Computed values

r2SCAN+SOC predicts that Sr2IrAgC (P4/mmm) has a volume of 23 Å^3/atom.